Formula; Symmetry; Case; expt.; Theory; Remark; Result
Mn6ZnSn; Pm; at 2 GPa; -; hybrid DFT (HSE06); -; calculated band gap 0.00 eV
KAsO₃ (potassium metaarsenate); P1̄, triclinic; -; -; DFT (r2SCAN); -; calculated least direct gap 4.17 eV
Zn₂Sn₂GeO₈; C2/m, monoclinic; -; -; DFT (PBEsol); -; "shear modulus (Hill average) 27.20 GPa; Young's modulus (Hill average) 69.42 GPa; Poisson's ratio (Hill average) 0.276; longitudinal speed of sound in a polycrystal 3.975 km/s; transverse speed of sound in a polycrystal 2.212 km/s"
HfFeGe₂; P4/nmm, tetragonal; -; -; DFT (r2SCAN); -; "mean Bader charge (Hf) 1.55 e; mean Bader charge (Fe) 0.16 e; mean Bader charge (Ge) -0.85 e"
TaCuGe₂; P4/nmm, tetragonal; -; -; DFT (r2SCAN); metallic, and in good metals electrons carry most of the heat; "bulk over shear modulus 1.95; longitudinal sound speed 5.01 km/s; transverse sound speed 2.76 km/s; mean sound speed 3.08 km/s; Debye temperature 371 K; minimum lattice thermal conductivity 0.96 W/(m K)"
KBaMnCl₅; C2/c, monoclinic; -; -; r2SCAN+U+rVV10; -; "energy above hull 131 meV/atom; density 2.52 g/cm³"
Ga2Se3; I41md; at 300 K; Ga2Se3 (sphalerite, F-43m): thermal conductivity 0.51 W/(m K) (300 K, lattice part); r2SCAN+rVV10; -; "lattice thermal conductivity 2.7 W/(m K); isotopically pure lattice thermal conductivity 2.7 W/(m K); lattice thermal conductivity in 100 nm grains 1.5 W/(m K); lattice thermal diffusivity 1.9 mm²/s; isochoric heat capacity 1.42 MJ/(m³ K); heat capacity weighted anharmonic linewidth percent of frequency 1.5"
MgSb2O4; P42/mbc; -; -; DFT (r2SCAN); -; "Frohlich coupling (hole) 3.1; Frohlich coupling (electron) 2.5"
YCdIO₆; P3̄1c, trigonal; -; -; r2SCAN shifted to the HSE06 gap; -; "onset of direct absorption at 1 per μm 3.99 eV; calculated onset above band gap 0.59 eV; onset of direct absorption at 10 per μm 4.82 eV; direct absorption at 589 nm 0.00 per μm; efficiency of an ideal solar cell 0.5 μm thick by direct absorption 0.3 %"
CsCaVS4; P21/m; -; -; r2SCAN+rVV10 shifted to the HSE06 gap; -; "calculated onset above band gap 0.35 eV; onset of direct absorption at 10 per μm 2.81 eV; direct absorption at 589 nm 0.00 per μm; efficiency of an ideal solar cell 0.5 μm thick by direct absorption 7.8 %"
BiMnSe₂I; C2/m, monoclinic; -; -; r2SCAN+rVV10; without LO-TO splitting; highest zone-center phonon frequency 200 cm-1
CaV₀.₅Zr₀.₅O₃; Pnma, orthorhombic; disordered solid solution; -; hybrid DFT (HSE06); -; calculated band gap 2.44 eV